Computed values

Pd2Si (Pnma, orthorhombic)
functional: r²SCAN
conventional cell volume: 170.4 Å³
number of atoms in the cell: 12

In4GaAs5 (P2_1, monoclinic)
functional: HSE
conventional cell volume: 545.0 Å³
number of atoms in the cell: 20